Computed values

PBEsol+D3 run on Al7N3Sb2As2 (P1) (remark: doubtful: it includes the strain energy of another functional's geometry) finished: heat of formation = -0.52 eV/atom